Simulation summary

With r2SCAN meta-GGA, we obtain for intermetallic SmPtGa (Pnma) (remark: 4f levels left out) an energy above hull of 0.0 meV/atom, a states at Fermi level of 0.53 per eV per atom, an unenhanced Sommerfeld coefficient of 3.75 mJ/(mol K²), a density of 11.4 g/cm³ and a formation energy with spin-orbit coupling of -1.158 eV/atom.
With r2SCAN meta-GGA, we obtain for intermetallic Ni4PtAl (C2/m) an energy above hull of 65 meV/atom, a cohesive energy of 4.98 eV/atom, a states at Fermi level of 0.90 per eV per atom, an unenhanced Sommerfeld coefficient of 12.66 mJ/(mol K²), a density of 10.74 g/cm³ and a formation energy with spin-orbit coupling of -0.327 eV/atom.
With r2SCAN meta-GGA, we obtain for the strontium palladium silicide Sr3Pd7Si2 (R-3m) an energy above hull of 5 meV/atom, a cohesive energy of 4.37 eV/atom, a states at Fermi level of 0.39 per eV per atom, an unenhanced Sommerfeld coefficient of 11.0 mJ/(mol K²) and a density of 7.62 g/cm³.
Calculations on rock salt lanthanum monoantimonide (LaSb) with r²SCAN+rVV10 yield an energy above hull of 0.0 meV/atom, a cohesive energy of 5.03 eV/atom, a states at Fermi level of 0.07 per eV per atom, an unenhanced Sommerfeld coefficient of 0.34 mJ/(mol K²), a density of 6.21 g/cm³ and a formation energy with spin-orbit coupling of -1.525 eV/atom. In the lab, it shows a cohesive energy of 913 kJ/mol (heats of formation), a Sommerfeld coefficient of 0.8 mJ/(mol K²) (NaCl type) and a formation enthalpy of -70.8 kcal/mol, or -1.54 eV/atom (NaCl type).
With r2SCAN meta-GGA, we obtain for the tantalum aluminum boride Ta5Al3B (P6_3/mcm) an energy above hull of 0.0 meV/atom, a cohesive energy of 6.75 eV/atom, a states at Fermi level of 0.24 per eV per atom, an unenhanced Sommerfeld coefficient of 5.04 mJ/(mol K²), a density of 11.8 g/cm³ and a formation energy with spin-orbit coupling of -0.455 eV/atom.
Calculations on D022 Ni3Ta with r2SCAN meta-GGA yield an energy above hull of 0.0 meV/atom, a cohesive energy of 5.82 eV/atom, a states at Fermi level of 0.36 per eV per atom, an unenhanced Sommerfeld coefficient of 3.44 mJ/(mol K²), a density of 12.35 g/cm³ and a formation energy with spin-orbit coupling of -0.346 eV/atom.
Calculations on intermetallic LaNiRu2Ga4 (R-3m) with r2SCAN meta-GGA yield an energy above hull of 79 meV/atom, a cohesive energy of 4.52 eV/atom, a states at Fermi level of 0.56 per eV per atom, an unenhanced Sommerfeld coefficient of 10.48 mJ/(mol K²) and a density of 8.33 g/cm³.
With r2SCAN meta-GGA, we obtain for intermetallic NbCrCo (Amm2) an energy above hull of 121 meV/atom, a cohesive energy of 4.85 eV/atom, a states at Fermi level of 0.90 per eV per atom, an unenhanced Sommerfeld coefficient of 6.36 mJ/(mol K²) and a density of 8.45 g/cm³.
With r2SCAN meta-GGA, we obtain for intermetallic Ga5Sn (Cmmm) an energy above hull of 171 meV/atom, a cohesive energy of 2.74 eV/atom, a states at Fermi level of 0.35 per eV per atom, an unenhanced Sommerfeld coefficient of 4.98 mJ/(mol K²), a density of 6.56 g/cm³ and a formation energy with spin-orbit coupling of 0.172 eV/atom.
Calculations on intermetallic Y5Ag2Bi (I4/mcm) with r2SCAN meta-GGA yield an energy above hull of 10 meV/atom, a cohesive energy of 4.02 eV/atom, a states at Fermi level of 0.90 per eV per atom, an unenhanced Sommerfeld coefficient of 17.04 mJ/(mol K²), a density of 6.57 g/cm³ and a formation energy with spin-orbit coupling of -0.433 eV/atom.
With r2SCAN meta-GGA, we obtain for intermetallic V3Au (Cmmm) an energy above hull of 108 meV/atom, a cohesive energy of 4.37 eV/atom, a states at Fermi level of 0.67 per eV per atom, an unenhanced Sommerfeld coefficient of 6.32 mJ/(mol K²), a density of 9.96 g/cm³ and a formation energy with spin-orbit coupling of -0.032 eV/atom.
Calculations on Zr2BBr2 (R-3m) with r²SCAN+rVV10 yield an energy above hull of 0.0 meV/atom, a cohesive energy of 5.60 eV/atom, a states at Fermi level of 0.24 per eV per atom, an unenhanced Sommerfeld coefficient of 2.85 mJ/(mol K²) and a density of 5.57 g/cm³.
Calculations on the calcium palladium antimonide CaPd6Sb (P4/mmm) with r2SCAN meta-GGA yield an energy above hull of 35 meV/atom, a cohesive energy of 4.12 eV/atom, a states at Fermi level of 0.40 per eV per atom, an unenhanced Sommerfeld coefficient of 7.60 mJ/(mol K²), a density of 9.98 g/cm³ and a formation energy with spin-orbit coupling of -0.461 eV/atom.
Calculations on the calcium lanthanum telluride Ca5LaTe6 (C2/m) with r²SCAN+rVV10 yield an energy above hull of 29 meV/atom, a cohesive energy of 4.41 eV/atom, a states at Fermi level of 0.24 per eV per atom, an unenhanced Sommerfeld coefficient of 7.0 mJ/(mol K²), a density of 4.76 g/cm³ and a formation energy with spin-orbit coupling of -1.876 eV/atom.
Calculations on intermetallic Pd2Au (C2/c) with r2SCAN meta-GGA yield an energy above hull of 38 meV/atom, a cohesive energy of 3.91 eV/atom, a states at Fermi level of 1.33 per eV per atom, an unenhanced Sommerfeld coefficient of 9.42 mJ/(mol K²), a density of 14.32 g/cm³ and a formation energy with spin-orbit coupling of -0.046 eV/atom.
Calculations on the barium magnesium aluminum silicide BaMgAl2Si (Imm2) with r2SCAN meta-GGA yield an energy above hull of 48 meV/atom, a cohesive energy of 3.41 eV/atom, a states at Fermi level of 0.23 per eV per atom, an unenhanced Sommerfeld coefficient of 2.75 mJ/(mol K²) and a density of 3.42 g/cm³.